First-principles data

[r²SCAN+U] KPuO4 (C2/c, No. 15): field gradient Vzz (K) = 1.42 ×10²¹ V/m², field gradient's asymmetry (K) = 0.93, quadrupole coupling size (K) = 2.07 MHz, highest NQR line (K) = 1.18 MHz
[r2SCAN] monoclinic CaSi2O5: field gradient Vzz (Ca) = 5.40 ×10²¹ V/m², field gradient's asymmetry (Ca) = 0.38, quadrupole coupling size (Ca) = 5.33 MHz, highest NQR line (Ca) = 1.13 MHz
[r²SCAN+rVV10] hexagonal LaCu2(10-11) on top of hexagonal ZnO(10-10): shortest distance across = 2.26 Å, interface dipole = -1.57 eV
[MS1] Ti2TaCr (P4/mmm) (remark: doubtful: it includes the strain energy of another functional's geometry): energy of formation = 0.14 eV/atom
[r2SCAN] TaW5Mo4 (P4/mmm, No. 123) (remark: doubtful): density of states within about 0.2 eV of the Fermi level = 0.498 states/eV per atom
[r²SCAN+U] ZnCo4O8 (C2/m, No. 12), 600 K: median speed (heat carriers along the best direction) = 3.3 km/s, median lifetime (heat carriers along the best direction) = 1.0 ps
[HISS] fergusonite lutetium orthotantalate (C2/c, No. 15), uniaxial strain ∥ [001]: -1.5%: calculated smallest direct gap = 6.708 eV
[r²SCAN+U] K3CuNi2F9 (C2/m): field gradient Vzz (Cu) = 29.3 ×10²¹ V/m², field gradient's asymmetry (Cu) = 0.02, quadrupole coupling size (Cu) = 156 MHz, highest NQR line (Cu) = 78.0 MHz, field gradient Vzz (Ni) = 1.26 ×10²¹ V/m², field gradient's asymmetry (Ni) = 0.02